compound  symmetry  system  functional  remark  result
amorphous Si0.93Y0.07O1.965  -  -  r²SCAN  a learned potential made the glass  static dielectric constant 4.334
Ba5Sb2Te  Cmcm, No. 63  -  r²SCAN+rVV10  -  density 5.25 g/cm³; energy above competing phases 56 meV/atom; cohesive energy 3.73 eV/atom; states at Fermi level 0.67 per eV per atom
ordered Zr0.25Ti0.75  P63/mmc, No. 194  -  r²SCAN  -  shear modulus 46 GPa; Young's modulus 120 GPa
(001)-oriented C2H3KS3 surface  P21/c, No. 14  top layer H, then S  r²SCAN+rVV10  -  tensile surface stress averaged over directions 0.1 N/m
PuRb3Sc2Se6  C2/m, No. 12  -  HSE  -  theoretical band gap 1.99 eV
MgNbTi  P4/nmm, No. 129  -  r²SCAN  -  states at the Fermi level per eV per atom of its element (Ti 3d) 1.11; states at the Fermi level per eV per atom of its element (Nb 4d) 0.74
C26H38N2  P-1, No. 2  -  r²SCAN+SOC  -  valence spin splitting 0.00 meV; valence spin splitting coefficient α 0.00 eV Å; conduction spin splitting 0.00 meV; conduction spin splitting coefficient α 0.00 eV Å
O22Sn5W8  P63/m, No. 176  -  r²SCAN+U  -  hole mass (in the ab plane) 2.8 m_e; hole mass (along c) 0.79 m_e
HgBeTe2  I-42d  -  r²SCAN and r²SCAN+rVV10  signs depend on the cell's orientation  ions' part of the Pockels coefficient (r63) -5.46 pm/V; ions' part of the Pockels coefficient (r41) -1.76 pm/V
Ba2Cd2Cu2S5  C2/m, No. 12  H in an interstitial position  r²SCAN with HSE06 band edges  -  emission width at 300 K (electron capture at charge 0) 0.37 eV
WTaMoRu  P4mm  on the lattice of TiTaMoRu  r²SCAN  -  resistivity times mean free path, ρλ (in the basal plane) 13.21 10⁻¹⁶ Ω m²; resistivity times mean free path, ρλ (along c) 18.25 10⁻¹⁶ Ω m²
Tb3FeGaS7  P63  -  r²SCAN  -  nearest neighbours (Ga–S) 2.24 Å; nearest neighbours (Fe–S) 2.48 Å; nearest neighbours (Tb–S) 2.76 Å